First-principles data

Sr2ZnHfS5 (Cmc21), (130) surface, ending in S over S and S by DFT-r2SCAN → filled surface states above valence top 0.10 eV, tensile surface stress averaged over directions -0.3 N/m